Crystal	Space group	Method	Result
HfZrCu (102)	P4/nmm, no. 129	r2SCAN meta-GGA	E_surf 2.01 J/m2
C10H10I4N2Zn	P2_1/c, no. 14	r2SCAN+D3(BJ)-ATM	volume 15.9 Å³ per atom